Simulation summary

compound; space group; case; functional; result
Ca2Pt3CuSi4; P-4m2; -; DFT-r2SCAN; "imaginary part of the interband dielectric function at 3 eV 6.5; imaginary part of the interband dielectric function at 5 eV 6.7"
C10H9NO6Zn; P-1, triclinic; -; r2SCAN+rVV10; effective mass of electrons 4.90 m0
TaCuSi; Pnma; -; DFT-r2SCAN; "volume-normalized absorption cross section of a small nanosphere in water (400–700 nm) 13 μm²/μm³; volume-normalized absorption cross section of a small nanosphere in water (700–1350 nm) 5.2 μm²/μm³"
BiTaTi2; P4/mmm, tetragonal; -; DFT-r2SCAN; cell volume per atom 18.8 Å^3/atom
C8H40N4O16P4(001) slab; P21/c, monoclinic; H (out of HO) termination above H, C (out of CH2O), 2 H, H (out of HN), half a layer of C, N (out of HN), 2 H, H2O (out of CH2O), O, O (out of HO) and O, from the bulk band edges; DFT-HSE06; surface ionization potential 6.58 eV
Rb2PuF6; P-3m1; -; DFT-r2SCAN; cell volume per atom 18.3 Å^3/atom
Pt3Ta; Pm-3m, cubic; -; DFT (LDA); E_f -0.57 eV atom⁻¹
AlGaCu2O4; P-3m1, trigonal; Mg_Cu, optimal growth conditions for forming the defect; r2SCAN with HSE06 band edges; formation energy (EF = Eg/2) 2.91 eV